First-principles data

Q: What does DFT (PBE) give for CsCu$_{4}$Se$_{3}$ [P4/mmm]?
A: The total spin moment is 0.00 μB/formula unit.

Q: What does r2SCANh give for Zn$_{2}$GeSiN$_{4}$ [P2$_{1}$]?
A: The magnetic moment is 0.00 μB/formula unit.

Q: What does r2SCAN+U give for PtTiF4 [P21/m] (remark: the magnetic order is undecided)?
A: The net magnetic moment is 0.43 μB/formula unit.

Task: estimate the r2SCAN meta-GGA result for Ti$_{2}$Nb$_{5}$Mo$_{4}$ [C2/m].
Answer: total spin moment 0.00 μB/formula unit

Task: estimate the r2SCAN+rVV10 result for TlI7 [P2/m].
Answer: net moment 0.00 μB per formula unit

Task: estimate the r2SCAN meta-GGA result for Heusler Co$_{2}$TaSn.
Answer: net magnetic moment 2.99 μB/formula unit

Q: What does DFT (PBEsol) give for LiPtH2 [R-3m]?
A: The total magnetic moment is 0.00 μB/formula unit.

Q: What does r2SCAN meta-GGA give for CaFeNiGe$_{2}$ [I-4m2]?
A: The magnetic moment is 0.00 μB/formula unit.

Task: estimate the r2SCAN meta-GGA result for Gd16Si8O39 [P1] (remark: the magnetic order is undecided).
Answer: magnetic moment 0.00 μB/formula unit

Task: estimate the HSEsol result for BaTeO$_{3}$ [P2$_{1}$/m].
Answer: magnetic moment 0.00 μB/formula unit

Task: estimate the r2SCAN meta-GGA result for Al$_{4}$Ru$_{2}$CoCu [Amm2].
Answer: net moment 0.32 μB per formula unit

Task: estimate the r2SCAN+U result for AlTi$_{2}$O$_{4}$ [I-4].
Answer: net magnetic moment 0.00 μB per formula unit